{"compound": "Ca3Pd2Zn2As4", "space_group": "P-3m1", "method": "DFT (r2SCAN)", "spectral position of the reflectivity minimum [nm]": 520, "reflectance R(λ_dip) [%]": 33}
{"compound": "BaAu₄Al₈Si", "space_group": "I4/mmm, tetragonal", "method": "DFT (r2SCAN)", "spectral position of the reflectivity minimum [nm]": 580, "reflectance R(λ_dip) [%]": 37}
{"compound": "Ca₂MgPt₂In₃", "space_group": "Cm, monoclinic", "method": "DFT (r2SCAN)", "spectral position of the reflectivity minimum [nm]": 560, "reflectance R(λ_dip) [%]": 47}
{"compound": "SrZnAl", "space_group": "Cmce, orthorhombic", "method": "DFT (r2SCAN)", "spectral position of the reflectivity minimum [nm]": 480, "reflectance R(λ_dip) [%]": 23}
{"compound": "BaCu₄SnP₂", "space_group": "P4/mmm, tetragonal", "method": "DFT (r2SCAN)", "spectral position of the reflectivity minimum [nm]": 450, "reflectance R(λ_dip) [%]": 31}
{"compound": "CoAl₂", "space_group": "P6̄2m, hexagonal", "method": "DFT (r2SCAN)", "spectral position of the reflectivity minimum [nm]": 540, "reflectance R(λ_dip) [%]": 43}
{"compound": "Ag₅SF₅", "space_group": "C2/m, monoclinic", "method": "DFT (r2SCAN)", "spectral position of the reflectivity minimum [nm]": 400, "reflectance R(λ_dip) [%]": 5}
{"compound": "Ho₂Fe₂O₇", "space_group": "Fd3̄m, cubic", "method": "r2SCAN+U", "spectral position of the reflectivity minimum [nm]": 610, "reflectance R(λ_dip) [%]": 13}